DFT results

Compound, Space group, System, Theory, Remark, Result
SrMg3SnN4, Cm, -, r2SCAN, -, B/G ratio 1.94; longitudinal acoustic velocity 6.40 km/s; transverse sound velocity 3.54 km/s; mean sound velocity vm 3.94 km/s; Debye temperature (ΘD) 486 K; minimal lattice thermal conductivity (k_min) 1.3 W/m-K
orthorhombic NbNiRu, Amm2, -, r2SCAN, -, distance between the nearest niobium and ruthenium atoms 2.55 angstrom; distance between the nearest niobium and nickel atoms 2.61 angstrom; distance between nearest nickel atoms 2.62 angstrom
hexagonal Mg7Li, P-6m2, -, r2SCAN, -, ρ 1.672 g cm⁻³; average nearest-neighbor distance 3.113 angstrom; length of lattice vector a 6.343 angstrom; lattice parameter c 5.048 angstrom; ⟨d⟩ from the Li site to its 12 NNs 3.138 angstrom
trigonal SiO2(10-10) on a TiO2(101) (I4_1/amd) substrate, -, -, r2SCAN+rVV10 with HSE06 band edges, -, valence band offset ΔEv (positive if lower in TiO2) -0.342 eV; conduction band offset ΔEc (positive if lower in TiO2) 3.93 eV
monoclinic Sb3Te2Se2, C2/m, -, r2SCAN+rVV10, -, "tellurium 5p band centre (filled states only, Fermi level at zero) -3.41 eV; 4p-projected electron count per Se site in the occupied bands 4.4; selenium 4p band centre (filled states only, Fermi level at zero) -3.76 eV"
Rb2CdPuS4, P2/m, -, r2SCAN+rVV10, -, magnitude of the Pu spin magnetic moment with spin-orbit coupling 3.81 Bohr magnetons; total spin mag. moment incl. SO coupling 3.85 μB per formula unit
SrGa4O7(100) on a TiO2(100) (P4_2/mnm) substrate, -, -, r2SCAN+rVV10 with HSE06 band edges, -, valence band offset ΔEv (positive if lower in TiO2) 0.506 eV; conduction band offset ΔEc (positive if lower in TiO2) 1.51 eV
Ag2BiGaSe4, I-4, on the lattice of Ag2InGaSe4, PBEsol, without LO-TO splitting, top zone-centre optical mode 250 cm-1
triclinic LiCe3(PO4)4, P1, -, r2SCAN+U, -, net spin moment 0.04 μB per atom
CdZn2O3, Cc, -, r2SCAN, -, one-dimensional root-mean-square displacement of oxygen at 0 K 5.6 pm; one-dimensional root-mean-square displacement of oxygen at 300 K 9.6 pm; one-dimensional root-mean-square displacement of zinc at 0 K 4.4 pm; one-dimensional root-mean-square displacement of zinc at 300 K 9.5 pm; one-dimensional root-mean-square displacement of cadmium at 0 K 4.2 pm; one-dimensional root-mean-square displacement of cadmium at 300 K 10.6 pm
AlN, -, carbon–hafnium complex (C_{N}–Hf_{Al}), HSE06, -, pairing energy (positive if bound) for EF at midgap 0.96 eV; pairing energy (positive if bound) for EF at the CBM 0.16 eV; pairing energy (positive if bound) for neutral pair from neutral constituents 4.21 eV
orthorhombic Tl3SbO7, Cmcm, -, r2SCAN, -, volume-specific absorption cross-section σ_abs/V of a small sphere in H₂O (400–700 nm) 7.3 μm²/μm³; volume-specific absorption cross-section σ_abs/V of a small sphere in H₂O (700–1350 nm) 2.0 μm²/μm³
tetragonal Sr3Cu2Fe2O5Se2, I4/mmm, -, r2SCAN, -, pressure coefficient dω/dp of the highest optical phonon 6.1 cm-1/GPa; Gruneisen parameter of the highest phonon mode 0.78; minimum mode Grüneisen parameter γ_min (ω ≥ 50 cm-1) 0.48; volumetric elastic modulus 95 GPa
rhombohedral AgSb2TeS3, R-3m, -, r2SCAN+rVV10, -, C11 90.2 GPa; C12 59.7 GPa; C13 40.1 GPa; C33 68.8 GPa; C44 9.6 GPa; C14 3.7 GPa
monoclinic Bi2TeO6, P2_1/c, -, HSE06, -, calculated minimum direct band gap 5.03 eV; calculated band gap with SOC 4.47 eV; calculated minimum direct band gap with spin-orbit coupling 4.59 eV
trigonal Ba3Mn2MoO9, P-3m1, -, r2SCAN+U, -, "2p-projected electron count per O site in the occupied bands 5.1; oxygen 2p band centre (filled states only, Fermi level at zero) -3.26 eV"